GaSbP2 (P-4m2) was studied in DFT-PBE, where its unit cell volume equals 102.5 Å³ and its number of atoms in the cell equals 4. MnVC2 (P-6m2) was studied in DFT (LDA), where its unit cell volume (Z = 1) equals 32.26 Å³. Within DFT-PBEsol, Cd4HgO5 (C2/m) is found to have a unit cell volume of 265.7 Å³ and a number of formula units Z of 2. Within PBE+D3(BJ), Al2SeS (Cm) is found to have a unit cell volume (24 atoms) of 552.1 Å³ and a volume per atom of 23.00 Å³. Within DFT-r2SCAN, IrPt2B2 (R-3m) is found to have a unit cell volume (hexagonal axes, 15 atoms) of 181.2 Å³. Within DFT-PBE, La2Cr2In (Pbam) is found to have a unit cell volume (Z = 2) of 252.4 Å³. Within DFT-r2SCAN, Hf2NbSb (P4/mmm) is found to have a unit cell volume of 82.49 Å³ and a number of formula units Z of 1. Within MACE-MPA-0 (machine-learned potential), Ca3Pt3Ni2PdGe6 (F222) is found to have a unit cell volume (60 atoms) of 1102 Å³ and a volume per atom of 18.36 Å³. ScAlCO (R-3m) was studied in DFT-HSE06, where its unit cell volume (hexagonal axes) equals 277.2 Å³ and its number of atoms in the cell equals 24. MgGa2GeN4 (Pm) was studied in rSCAN, where its unit cell volume (8 atoms) equals 92.76 Å³. Within DFT-PBEsol, AlGaSSe2 (Imm2) is found to have a unit cell volume (20 atoms) of 542.0 Å³ and a volume per atom of 27.10 Å³. zirconium carbosulfide MAX phase was studied in DFT-r2SCAN, where its unit cell volume equals 124.2 Å³, its number of formula units Z equals 2 and its volume per atom equals 15.52 Å³.